Computed values

| formula | theory | remark | result |
|---|---|---|---|
| cubic boron phosphide (110) covered by cubic Li2AgSb(110) | r²SCAN+rVV10 with HSE06 band edges | - | valence band offset (film relative to the substrate) 1.10 eV; conduction band offset (film relative to the substrate) -0.18 eV |
| orthorhombic osmium diphosphide (001) covered by monoclinic InGa3N4(010) [wurtzite (11-20)] | r²SCAN+rVV10 with HSE06 band edges | - | valence band offset (film relative to the substrate) -1.28 eV; conduction band offset (film relative to the substrate) -0.47 eV |
| Fm-3m MgSe(100) on P42/mnm SnO2(100) | r²SCAN+rVV10 with HSE06 band edges | - | valence band offset (film relative to the substrate) 2.91 eV; conduction band offset (film relative to the substrate) 2.59 eV |
| orthorhombic AlGaN2(100) [wurtzite (11-20)] covered by cubic cadmium fluoride (110) | r²SCAN+rVV10 with HSE06 band edges | - | valence band offset (film relative to the substrate) -3.46 eV; conduction band offset (film relative to the substrate) -2.62 eV |
| P63/mmc BN(0001) on Fm-3m K2S(111) | r²SCAN+rVV10 with HSE06 band edges | - | valence band offset (film relative to the substrate) -2.69 eV; conduction band offset (film relative to the substrate) -0.53 eV |
| Pbcm TlF(100) on P-43m Cu3NbS4(110) | r²SCAN+rVV10 with HSE06 band edges | - | valence band offset (film relative to the substrate) -1.38 eV; conduction band offset (film relative to the substrate) -0.462 eV |
| tetragonal barium triselenide (100) covered by cubic cadmium selenide (111)A | r²SCAN+rVV10 with HSE06 band edges | - | valence band offset (film relative to the substrate) -0.09 eV; conduction band offset (film relative to the substrate) -0.55 eV |
| Pm-3m SrTiO3(100) on P4/nmm NdSF(001) | r²SCAN+rVV10 with HSE06 band edges | 4f levels left out | valence band offset (film relative to the substrate) 0.231 eV; conduction band offset (film relative to the substrate) 1.51 eV |
| F-43m CuBr(110) on F-43m AlAs(110) | r²SCAN+rVV10 with HSE06 band edges | - | valence band offset (film relative to the substrate) -0.350 eV; conduction band offset (film relative to the substrate) -0.143 eV |
| Pa-3 SrN2O6(110) on C2/m Zn2V2O7(021) | r²SCAN+rVV10 with HSE06 band edges | - | valence band offset (film relative to the substrate) -1.25 eV; conduction band offset (film relative to the substrate) 1.08 eV |
| cubic copper niobium sulfide (100) covered by cubic copper tantalum sulfide (100) | r²SCAN+rVV10 with HSE06 band edges | - | valence band offset (film relative to the substrate) 0.00556 eV; conduction band offset (film relative to the substrate) 0.274 eV |
| hexagonal molybdenum diselenide (0001) covered by monoclinic AlGa3N4(010) [wurtzite (11-20)] | r²SCAN+rVV10 with HSE06 band edges | - | valence band offset (film relative to the substrate) -0.956 eV; conduction band offset (film relative to the substrate) 1.38 eV |
| Fm-3m Rb2O(111) on P-3m1 SnS2(0001) | r²SCAN+rVV10 with HSE06 band edges | - | valence band offset (film relative to the substrate) 1.27 eV; conduction band offset (film relative to the substrate) 1.74 eV |
| tetragonal Ba2ZrO4(001) covered by rock-salt lithium hydride (100) | r²SCAN+rVV10 with HSE06 band edges | - | valence band offset (film relative to the substrate) 1.26 eV; conduction band offset (film relative to the substrate) 0.610 eV |
| P4/nmm BiOBr(001) on P4/nmm SnO(001) | r²SCAN+rVV10 with HSE06 band edges | - | valence band offset (film relative to the substrate) -3.43 eV; conduction band offset (film relative to the substrate) -0.878 eV |
| cubic cadmium telluride (111)B covered by trigonal magnesium chloride (0001), fit 2 | r²SCAN+rVV10 with HSE06 band edges | - | valence band offset (film relative to the substrate) -4.17 eV; conduction band offset (film relative to the substrate) 1.54 eV |
| orthorhombic germanium monosulfide (001) covered by pyrochlore calcium pyrotantalate (110) | r²SCAN+rVV10 with HSE06 band edges | - | valence band offset (film relative to the substrate) -1.84 eV; conduction band offset (film relative to the substrate) 0.182 eV |
| cubic barium stannate (100) covered by sulvanite-type copper tantalum telluride (100) | r²SCAN+rVV10 with HSE06 band edges | - | valence band offset (film relative to the substrate) 1.23 eV; conduction band offset (film relative to the substrate) 0.276 eV |
| tetragonal cadmium tin phosphide (100) covered by tetragonal AlInAs2(001) [zincblende (100)], fit 3 | r²SCAN+rVV10 with HSE06 band edges | not checked against measurements | valence band offset (film relative to the substrate) 0.17 eV; conduction band offset (film relative to the substrate) 0.37 eV |
| cubic germanium telluride (100) covered by rock-salt magnesium oxide (100), fit 2 | r²SCAN+rVV10 with HSE06 band edges | - | valence band offset (film relative to the substrate) -2.17 eV; conduction band offset (film relative to the substrate) 4.24 eV |
| tetragonal strontium molybdate (001) covered by cubic sodium chloride (100) | r²SCAN+rVV10 with HSE06 band edges | - | valence band offset (film relative to the substrate) 0.206 eV; conduction band offset (film relative to the substrate) 1.71 eV |
| tetragonal cadmium tin arsenide (100) covered by chalcopyrite magnesium germanium arsenide (001) | HSE06 | not checked against measurements | valence band offset (film relative to the substrate) -0.27 eV; conduction band offset (film relative to the substrate) 1.07 eV |
| Ruddlesden-Popper Ba2ZrS4(001) covered by rhombohedral NaScO2(10-14) | r²SCAN+rVV10 with HSE06 band edges | - | valence band offset (film relative to the substrate) -1.18 eV; conduction band offset (film relative to the substrate) 3.25 eV |
| tetragonal manganese(II) fluoride (100) covered by tetragonal AlInAs2(112) [zincblende (110)] | r²SCAN+rVV10 with HSE06 band edges | - | valence band offset (film relative to the substrate) 2.12 eV; conduction band offset (film relative to the substrate) -1.30 eV |
| cubic boron phosphide (100) covered by hexagonal gadolinium indate (10-10) | r²SCAN+rVV10 with HSE06 band edges | 4f levels left out | valence band offset (film relative to the substrate) -2.61 eV; conduction band offset (film relative to the substrate) -1.02 eV |
| Fd-3m La2Hf2O7(110) on P21/c LaTaO4(001) | r²SCAN+rVV10 with HSE06 band edges | - | valence band offset (film relative to the substrate) -0.513 eV; conduction band offset (film relative to the substrate) 0.393 eV |
| P-4m2 AlInP2(001) [zincblende (100)] on P42/mnm TiO2(100) | r²SCAN+rVV10 with HSE06 band edges | - | valence band offset (film relative to the substrate) 2.32 eV; conduction band offset (film relative to the substrate) 1.13 eV |
| rhombohedral BiAlO3(11-20) covered by trigonal silicon nitride (10-10) | r²SCAN+rVV10 with HSE06 band edges | - | valence band offset (film relative to the substrate) 1.32 eV |
| tetragonal zinc germanium arsenide (100) covered by zinc-blende beryllium telluride (100), fit 2 | r²SCAN+rVV10 with dielectric-dependent hybrid r²SCAN band edges | not checked against measurements | valence band offset (film relative to the substrate) -0.20 eV; conduction band offset (film relative to the substrate) 1.55 eV |
| X1-La2SiO5(10-1) covered by tetragonal tellurium dioxide (100) | r²SCAN+rVV10 with HSE06 band edges | - | valence band offset (film relative to the substrate) 0.22 eV; conduction band offset (film relative to the substrate) -1.90 eV |
| rhombohedral AgScO2(0001) covered by orthorhombic Ge2ON2(110) | r²SCAN+rVV10 with HSE06 band edges | - | valence band offset (film relative to the substrate) -1.71 eV; conduction band offset (film relative to the substrate) -0.78 eV |
| monoclinic CuNbO3(021) covered by trigonal CaMg2Sb2(0001) | r²SCAN+rVV10 with HSE06 band edges | - | valence band offset (film relative to the substrate) 2.00 eV; conduction band offset (film relative to the substrate) 0.930 eV |